r²SCAN+U+rVV10 predicts that Mn3Sn5Br16 (Cm) has an energy above the convex hull of 49 meV atom⁻¹, a density of 4.36 g/cm3 and a formation enthalpy with spin-orbit coupling of -0.934 eV per atom.
r²SCAN+U gives Sr2YFe2GaO7 (Cc, No. 9) an energy above the convex hull of 59 meV atom⁻¹ and a density of 5.14 g/cm3.
r²SCAN+rVV10 predicts that C7H8O3S (P2_12_12_1, No. 19) has an energy above the convex hull of 272 meV atom⁻¹, a crystal binding energy relative to isolated atoms of 4.70 eV per atom and a density of 1.64 g/cm3.
DFT-r2SCAN gives TlCu(SO4)2 (P-3, No. 147) an energy above the convex hull of 44 meV atom⁻¹, a crystal binding energy relative to isolated atoms of 4.11 eV per atom, a density of 4.67 g/cm3 and a formation enthalpy with spin-orbit coupling of -1.207 eV per atom.
r²SCAN+rVV10 predicts that NaMgNpBr6 (P-31c, No. 163) has an energy above the convex hull of 55 meV atom⁻¹, a crystal binding energy relative to isolated atoms of 3.64 eV per atom, a density of 4.57 g/cm3 and a formation enthalpy with spin-orbit coupling of -1.753 eV per atom.
r²SCAN+U+rVV10 predicts that Cs2TlMn2Cl7 (I4/mmm, No. 139) has an energy above the convex hull of 24 meV atom⁻¹, a density of 4.04 g/cm3 and a formation enthalpy with spin-orbit coupling of -1.804 eV per atom.
r²SCAN+U+rVV10 gives Al2TiBr8 (Pnnm) an energy above the convex hull of 0.0 meV atom⁻¹ and a density of 3.66 g/cm3.
r²SCAN+U predicts that CsRb5ZnFeO5 (Cm) has an energy above the convex hull of 0.0 meV atom⁻¹ and a density of 4.29 g/cm3.
r²SCAN+rVV10 gives C3H7CdNO6 (Pna2_1, No. 33) an energy above the convex hull of 101 meV atom⁻¹, a crystal binding energy relative to isolated atoms of 4.39 eV per atom and a density of 2.54 g/cm3.
DFT-r2SCAN gives RbK3Zn2Pb2 (Pm, No. 6) an energy above the convex hull of 7 meV atom⁻¹, a crystal binding energy relative to isolated atoms of 1.70 eV per atom, a density of 4.14 g/cm3 and a formation enthalpy with spin-orbit coupling of -0.224 eV per atom.
r²SCAN+rVV10 gives Y2SiBr2 (P-3m1) an energy above the convex hull of 0.0 meV atom⁻¹, a crystal binding energy relative to isolated atoms of 4.90 eV per atom and a density of 4.24 g/cm3.
DFT-r2SCAN gives magnesium sulphide (MgS) (R3m, No. 160) an energy above the convex hull of 25 meV atom⁻¹, a crystal binding energy relative to isolated atoms of 3.98 eV per atom and a density of 2.06 g/cm3. Measurements on MgS (Fm-3m) find a cohesive energy of 739 kJ/mol (heats of formation). Measurements on MgS (cubic, Fm-3m) find a density of 2.68 g/cm³ (theoretical density).
r²SCAN+U gives Na2Mn(CO3)(PO4) (P2_1/m, No. 11) an energy above the convex hull of 0.0 meV atom⁻¹ and a density of 2.83 g/cm3.
r²SCAN+U predicts that La2CuTi3O10 (I-4m2, No. 119) has an energy above the convex hull of 56 meV atom⁻¹ and a density of 5.56 g/cm3.
DFT-r2SCAN predicts that Li3Dy2TmSe6 (C2/m) (remark: 4f levels left out) has an energy above the convex hull of 0.0 meV atom⁻¹ and a density of 5.98 g/cm3.
DFT-r2SCAN gives CsClF4 (I4/mcm) an energy above the convex hull of 15 meV atom⁻¹, a crystal binding energy relative to isolated atoms of 2.46 eV per atom and a density of 3.14 g/cm3.
DFT-r2SCAN gives NaPb2GaO6 (R3) an energy above the convex hull of 21 meV atom⁻¹, a crystal binding energy relative to isolated atoms of 4.04 eV per atom, a density of 7.96 g/cm3 and a formation enthalpy with spin-orbit coupling of -1.333 eV per atom.
r²SCAN+rVV10 gives C14H14N2O2S (P-1, No. 2) an energy above the convex hull of 237 meV atom⁻¹, a crystal binding energy relative to isolated atoms of 4.92 eV per atom and a density of 1.46 g/cm3.
r²SCAN+rVV10 predicts that C10H12N2O7 (P1, No. 1) has an energy above the convex hull of 173 meV atom⁻¹, a crystal binding energy relative to isolated atoms of 4.90 eV per atom and a density of 1.67 g/cm3.
DFT-r2SCAN predicts that Na2Hg(SO4)2 (C2/c) has an energy above the convex hull of 0.0 meV atom⁻¹, a crystal binding energy relative to isolated atoms of 3.99 eV per atom, a density of 4.37 g/cm3 and a formation enthalpy with spin-orbit coupling of -1.582 eV per atom.
DFT-r2SCAN predicts that BaGaF5 (P2_1, No. 4) has an energy above the convex hull of 13 meV atom⁻¹, a crystal binding energy relative to isolated atoms of 4.84 eV per atom and a density of 5.10 g/cm3.
DFT-r2SCAN predicts that sanbornite (barium disilicate) has an energy above the convex hull of 0.0 meV atom⁻¹, a crystal binding energy relative to isolated atoms of 6.37 eV per atom and a density of 3.76 g/cm3. As measured, it has a density of 3.77 g/cm³ (sanbornite, single crystal, calculated from X-ray cell).
r²SCAN+rVV10 gives Rb4PoS (R-3m, No. 166) an energy above the convex hull of 30 meV atom⁻¹, a crystal binding energy relative to isolated atoms of 2.59 eV per atom, a density of 3.54 g/cm3 and a formation enthalpy with spin-orbit coupling of -1.085 eV per atom.
r²SCAN+rVV10 gives RbLi2TeI (I4mm, No. 107) an energy above the convex hull of 60 meV atom⁻¹, a crystal binding energy relative to isolated atoms of 2.94 eV per atom, a density of 3.75 g/cm3 and a formation enthalpy with spin-orbit coupling of -1.322 eV per atom.
r²SCAN+rVV10 predicts that botallackite (tribasic copper chloride) has an energy above the convex hull of 6 meV atom⁻¹, a crystal binding energy relative to isolated atoms of 3.74 eV per atom and a density of 3.69 g/cm3. Experiment gives it a density of 3.6 g/cm³ (botallackite, approximate).
DFT-r2SCAN gives Ca4SnAs (P4/mmm, No. 123) an energy above the convex hull of 54 meV atom⁻¹, a crystal binding energy relative to isolated atoms of 3.32 eV per atom, a density of 3.07 g/cm3 and a formation enthalpy with spin-orbit coupling of -0.913 eV per atom.
DFT-r2SCAN gives La3ONSe2 (C2/m, No. 12) an energy above the convex hull of 6 meV atom⁻¹, a crystal binding energy relative to isolated atoms of 6.08 eV per atom and a density of 5.91 g/cm3.
r²SCAN+rVV10 predicts that Cs2Cd3I8 (Cm, No. 8) has an energy above the convex hull of 18 meV atom⁻¹, a crystal binding energy relative to isolated atoms of 2.36 eV per atom, a density of 4.59 g/cm3 and a formation enthalpy with spin-orbit coupling of -1.024 eV per atom.
r²SCAN+rVV10 gives Ac5GaTe8 (I-4) an energy above the convex hull of 24 meV atom⁻¹, a crystal binding energy relative to isolated atoms of 4.74 eV per atom, a density of 7.53 g/cm3 and a formation enthalpy with spin-orbit coupling of -1.710 eV per atom.
r²SCAN+rVV10 gives C4H4ClN3 (P2_1/c, No. 14) an energy above the convex hull of 341 meV atom⁻¹, a crystal binding energy relative to isolated atoms of 4.68 eV per atom and a density of 1.74 g/cm3.
DFT-r2SCAN gives Na2Rh2TiO6 (C2/m, No. 12) an energy above the convex hull of 28 meV atom⁻¹, a crystal binding energy relative to isolated atoms of 5.03 eV per atom and a density of 5.16 g/cm3.
DFT-r2SCAN predicts that barium metaniobate (BaNb2O6) (C2/m, No. 12) has an energy above the convex hull of 37 meV atom⁻¹, a crystal binding energy relative to isolated atoms of 6.63 eV per atom and a density of 4.93 g/cm3. Experiment gives BaNb2O6 (phase not stated) a density of 5.44 g/cm³.